First-principles data

[r2SCAN meta-GGA] kyawthuite (BiSbO4) (C2/c), at 600 K: lattice thermal conductivity (a) = 2.9 W/(m K), lattice thermal conductivity (b) = 2.0 W/(m K), lattice thermal conductivity (c) = 3.1 W/(m K)
[r2SCAN meta-GGA] AgCuF6 (P312, no. 149), at 600 K: lattice thermal conductivity (a) = 3.4 W/(m K), lattice thermal conductivity (b) = 3.4 W/(m K), lattice thermal conductivity (c) = 5.8 W/(m K)
[r2SCAN meta-GGA] NiCr3S6 (R-3, no. 148), at 300 K (remark: metallic, and in good metals electrons carry most of the heat; the lattice part leaves out scattering by electrons, so may be too high): lattice thermal conductivity = 5.1 W/(m K), isotopically pure lattice thermal conductivity = 5.2 W/(m K), lattice thermal conductivity in 100 nm grains = 3.5 W/(m K), lattice thermal diffusivity = 2.3 mm²/s, isochoric heat capacity = 2.20 MJ/(m³ K), heat capacity weighted anharmonic linewidth percent of frequency = 1.6
[r2SCAN meta-GGA] BaCaSn (P4/nmm, no. 129), at 600 K: lattice thermal conductivity = 1.0 W/(m K), isotopically pure lattice thermal conductivity = 1.0 W/(m K), lattice thermal conductivity in 100 nm grains = 0.85 W/(m K), lattice thermal diffusivity = 0.96 mm²/s, isochoric heat capacity = 1.06 MJ/(m³ K), heat capacity weighted anharmonic linewidth percent of frequency = 4.3
[r2SCAN meta-GGA] indium(II) oxide (InO) (I4/mmm, no. 139), at 300 K: lattice thermal conductivity (a) = 25 W/(m K), lattice thermal conductivity (b) = 25 W/(m K), lattice thermal conductivity (c) = 20 W/(m K)
[r2SCAN+U] CsCrP2O7 (P2_1/c, no. 14), at 600 K: lattice thermal conductivity = 1.2 W/(m K), isotopically pure lattice thermal conductivity = 1.2 W/(m K), lattice thermal conductivity in 100 nm grains = 1.1 W/(m K), lattice thermal diffusivity = 0.46 mm²/s, isochoric heat capacity = 2.56 MJ/(m³ K), heat capacity weighted anharmonic linewidth percent of frequency = 4.6
[r2SCAN meta-GGA] Li2CdSiO4 (Pmn21), at 300 K: lattice thermal conductivity (a) = 9.1 W/(m K), lattice thermal conductivity (b) = 4.2 W/(m K), lattice thermal conductivity (c) = 6.9 W/(m K)
[r2SCAN meta-GGA] AgZn2BO4 (I-42m, no. 121), at 300 K: lattice thermal conductivity = 6.6 W/(m K), isotopically pure lattice thermal conductivity = 6.8 W/(m K), lattice thermal conductivity in 100 nm grains = 4.4 W/(m K), lattice thermal diffusivity = 2.3 mm²/s, isochoric heat capacity = 2.87 MJ/(m³ K), heat capacity weighted anharmonic linewidth percent of frequency = 2.0
[r2SCAN meta-GGA] PbSb2O6-type strontium metaantimonate, at 300 K: lattice thermal conductivity (a) = 13 W/(m K), lattice thermal conductivity (b) = 13 W/(m K), lattice thermal conductivity (c) = 4.9 W/(m K)
[r2SCAN meta-GGA] KP4N7 (Pnma), at 300 K: lattice thermal conductivity = 10 W/(m K), isotopically pure lattice thermal conductivity = 11 W/(m K), lattice thermal conductivity in 100 nm grains = 6.7 W/(m K), lattice thermal diffusivity = 5.1 mm²/s, isochoric heat capacity = 2.01 MJ/(m³ K), heat capacity weighted anharmonic linewidth percent of frequency = 0.75
[r2SCAN meta-GGA] Zn3GaAlSe6 (R3, no. 146), at 300 K: lattice thermal conductivity = 6.5 W/(m K), isotopically pure lattice thermal conductivity = 6.6 W/(m K), lattice thermal conductivity in 100 nm grains = 2.8 W/(m K), lattice thermal diffusivity = 4.0 mm²/s, isochoric heat capacity = 1.62 MJ/(m³ K), heat capacity weighted anharmonic linewidth percent of frequency = 1.3
[r2SCAN+U] Mg14CoVO16 (Pmmm, no. 47), at 300 K: lattice thermal conductivity = 33 W/(m K), isotopically pure lattice thermal conductivity = 34 W/(m K), lattice thermal conductivity in 100 nm grains = 14 W/(m K), lattice thermal diffusivity = 10 mm²/s, isochoric heat capacity = 3.30 MJ/(m³ K), heat capacity weighted anharmonic linewidth percent of frequency = 0.75
[r2SCAN+U] FeScIn2O6 (R3), at 600 K: lattice thermal conductivity = 5.3 W/(m K), isotopically pure lattice thermal conductivity = 5.3 W/(m K), lattice thermal conductivity in 100 nm grains = 3.7 W/(m K), lattice thermal diffusivity = 1.6 mm²/s, isochoric heat capacity = 3.28 MJ/(m³ K), heat capacity weighted anharmonic linewidth percent of frequency = 4.2
[r2SCAN+rVV10] tetradymite-type Sb2Te2Se, at 300 K: lattice thermal conductivity = 1.9 W/(m K), isotopically pure lattice thermal conductivity = 1.9 W/(m K), lattice thermal conductivity in 100 nm grains = 1.4 W/(m K), lattice thermal diffusivity = 1.4 mm²/s, isochoric heat capacity = 1.31 MJ/(m³ K), heat capacity weighted anharmonic linewidth percent of frequency = 3.5
[r2SCAN meta-GGA] MnP-type nickel monosilicide, at 600 K (remark: metallic, and in good metals electrons carry most of the heat; by r2SCAN, their part is 79 W/(m K) at 300 K; the lattice part leaves out scattering by electrons, so may be too high): lattice thermal conductivity (a) = 5.5 W/(m K), lattice thermal conductivity (b) = 5.3 W/(m K), lattice thermal conductivity (c) = 5.9 W/(m K)
[r2SCAN meta-GGA] Cr2NiB2 (Immm, no. 71), at 600 K: lattice thermal conductivity = 14 W/(m K), isotopically pure lattice thermal conductivity = 14 W/(m K), lattice thermal conductivity in 100 nm grains = 10 W/(m K), lattice thermal diffusivity = 3.3 mm²/s, isochoric heat capacity = 4.19 MJ/(m³ K), heat capacity weighted anharmonic linewidth percent of frequency = 1.6
[r2SCAN+U] Ni3(BO3)2 (Pnnm), at 600 K: lattice thermal conductivity (a) = 6.1 W/(m K), lattice thermal conductivity (b) = 5.3 W/(m K), lattice thermal conductivity (c) = 5.9 W/(m K)
[r2SCAN+U] BaNiAtO6 (C2, no. 5), at 300 K: lattice thermal conductivity (a) = 5.1 W/(m K), lattice thermal conductivity (b) = 4.6 W/(m K), lattice thermal conductivity (c) = 3.2 W/(m K)
[r2SCAN meta-GGA] La3InO6 (Cmc2_1, no. 36), at 300 K: lattice thermal conductivity = 3.2 W/(m K), isotopically pure lattice thermal conductivity = 3.2 W/(m K), lattice thermal conductivity in 100 nm grains = 2.2 W/(m K), lattice thermal diffusivity = 1.5 mm²/s, isochoric heat capacity = 2.13 MJ/(m³ K), heat capacity weighted anharmonic linewidth percent of frequency = 2.7
[r2SCAN meta-GGA] arsenopyrite-type RuAsS, at 300 K: lattice thermal conductivity = 32 W/(m K), isotopically pure lattice thermal conductivity = 34 W/(m K), lattice thermal conductivity in 100 nm grains = 15 W/(m K), lattice thermal diffusivity = 15 mm²/s, isochoric heat capacity = 2.22 MJ/(m³ K), heat capacity weighted anharmonic linewidth percent of frequency = 0.30
[r2SCAN meta-GGA] Rb4Mg3H10 (Cmce, no. 64), at 300 K: lattice thermal conductivity (a) = 2.4 W/(m K), lattice thermal conductivity (b) = 1.5 W/(m K), lattice thermal conductivity (c) = 1.3 W/(m K)
[r2SCAN meta-GGA] stannite-type CuZn2InS4, at 600 K: lattice thermal conductivity (a) = 5.6 W/(m K), lattice thermal conductivity (b) = 5.6 W/(m K), lattice thermal conductivity (c) = 5.6 W/(m K)
[r2SCAN meta-GGA] sodium acid fluoride (NaHF2) (Pnnm, no. 58), at 300 K: lattice thermal conductivity = 4.5 W/(m K), isotopically pure lattice thermal conductivity = 4.5 W/(m K), lattice thermal conductivity in 100 nm grains = 3.9 W/(m K), isochoric heat capacity = 2.59 MJ/(m³ K)
[r2SCAN meta-GGA] BaCr4S7 (P2_1/c, no. 14), at 300 K: lattice thermal conductivity = 1.5 W/(m K), isotopically pure lattice thermal conductivity = 1.5 W/(m K), lattice thermal conductivity in 100 nm grains = 1.3 W/(m K), lattice thermal diffusivity = 0.78 mm²/s, isochoric heat capacity = 1.92 MJ/(m³ K), heat capacity weighted anharmonic linewidth percent of frequency = 2.3
[r2SCAN meta-GGA] dizinc stannate (Zn2SnO4) (Cmmm, no. 65), at 600 K: lattice thermal conductivity = 5.9 W/(m K), isotopically pure lattice thermal conductivity = 5.9 W/(m K), lattice thermal conductivity in 100 nm grains = 4.4 W/(m K), lattice thermal diffusivity = 1.8 mm²/s, isochoric heat capacity = 3.30 MJ/(m³ K), heat capacity weighted anharmonic linewidth percent of frequency = 5.8
[r2SCAN meta-GGA] beta-triboron silicide, at 600 K: lattice thermal conductivity (a) = 18 W/(m K), lattice thermal conductivity (b) = 16 W/(m K), lattice thermal conductivity (c) = 22 W/(m K)
[r2SCAN meta-GGA] DyCuS2 (Pnma), at 300 K: lattice thermal conductivity = 2.1 W/(m K), isotopically pure lattice thermal conductivity = 2.1 W/(m K), lattice thermal conductivity in 100 nm grains = 1.4 W/(m K), lattice thermal diffusivity = 1.1 mm²/s, isochoric heat capacity = 1.87 MJ/(m³ K), heat capacity weighted anharmonic linewidth percent of frequency = 4.8
[r2SCAN meta-GGA] MgHfO3 (R3c), at 300 K: lattice thermal conductivity (a) = 11 W/(m K), lattice thermal conductivity (b) = 11 W/(m K), lattice thermal conductivity (c) = 14 W/(m K)
[r2SCAN meta-GGA] bismuth scandium oxide (BiScO3) (R3c, no. 161), at 300 K: lattice thermal conductivity (a) = 3.2 W/(m K), lattice thermal conductivity (b) = 3.2 W/(m K), lattice thermal conductivity (c) = 3.4 W/(m K)
[r2SCAN+U] Mg2MnNb2O8 (C2/c, no. 15), at 600 K: lattice thermal conductivity (a) = 2.4 W/(m K), lattice thermal conductivity (b) = 2.5 W/(m K), lattice thermal conductivity (c) = 3.4 W/(m K)
[r2SCAN meta-GGA] Gd4Zr3O12 (P-1, no. 2), at 300 K: lattice thermal conductivity (a) = 6.1 W/(m K), lattice thermal conductivity (b) = 6.6 W/(m K), lattice thermal conductivity (c) = 5.1 W/(m K)
[r2SCAN meta-GGA] CaSi2B2O8 (P-1, no. 2), at 300 K: lattice thermal conductivity = 4.1 W/(m K), isotopically pure lattice thermal conductivity = 4.2 W/(m K), lattice thermal conductivity in 100 nm grains = 3.5 W/(m K), lattice thermal diffusivity = 1.5 mm²/s, isochoric heat capacity = 2.81 MJ/(m³ K), heat capacity weighted anharmonic linewidth percent of frequency = 2.8